Crystal & Space group & Functional & Result \\
\hline
vacancy-ordered double perovskite cesium hexachloroplatinate & - & r2SCAN+rVV10 & Cs 5p orbital occupancy per atom 6.0; occupied Cs 5p band center relative to the valence band maximum -5.74 eV; Pt 5d orbital occupancy per atom 8.0; occupied Pt 5d band center relative to the valence band maximum -3.12 eV; Cl 3p orbital occupancy per atom 5.4; occupied Cl 3p band center relative to the valence band maximum -1.52 eV \\
Pr5C2Cl9 & P-1 & r²SCAN & Pr 5d orbital occupancy per atom 1.8; C 2p orbital occupancy per atom 3.1; occupied C 2p band center relative to the valence band maximum -2.73 eV; Cl 3p orbital occupancy per atom 5.4; occupied Cl 3p band center relative to the valence band maximum -4.57 eV \\
K2NaInI6 & R3 & r2SCAN+rVV10 & K 3p orbital occupancy per atom 6.0; occupied K 3p band center relative to the valence band maximum -12.66 eV; In 5s orbital occupancy per atom 1.0; occupied In 5s band center relative to the valence band maximum -5.32 eV; In 5p orbital occupancy per atom 1.7; I 5p orbital occupancy per atom 5.5 \\
Zr2Mo4In3C3 & C2/c & r²SCAN & Zr 4d orbital occupancy per atom 3.0; DOS-weighted average of E − E$_{F}$ over occupied Zr 4d states -3.05 eV; Mo 4d orbital occupancy per atom 5.1; DOS-weighted average of E − E$_{F}$ over occupied Mo 4d states -3.13 eV; In 5s orbital occupancy per atom 1.1; DOS-weighted average of E − E$_{F}$ over occupied In 5s states -6.20 eV \\
AuSbTeO$_{6}$ & P$\bar{3}$1c, trigonal & r²SCAN & Te 5s orbital occupancy per atom 0.8; DOS-weighted average of E − E$_{F}$ over occupied Te 5s states -11.65 eV; Te 5p orbital occupancy per atom 1.3; DOS-weighted average of E − E$_{F}$ over occupied Te 5p states -7.28 eV; O 2p orbital occupancy per atom 4.9; DOS-weighted average of E − E$_{F}$ over occupied O 2p states -4.54 eV \\
Mg2Pd3Zn & Cmmm & r²SCAN & Pd 4d orbital occupancy per atom 9.6; DOS-weighted average of E − E$_{F}$ over occupied Pd 4d states -3.34 eV; Zn 3d orbital occupancy per atom 10; DOS-weighted average of E − E$_{F}$ over occupied Zn 3d states -7.42 eV \\
Ba$_{4}$ScRu$_{3}$O$_{12}$ & R$\bar{3}$m, rhombohedral & r²SCAN & O 2p orbital occupancy per atom 5.0; occupied O 2p band center relative to the valence band maximum -3.68 eV \\
PtAuBi & F$\bar{4}$3m, cubic & r²SCAN & Bi 6p orbital occupancy per atom 3.1; DOS-weighted average of E − E$_{F}$ over occupied Bi 6p states -3.86 eV \\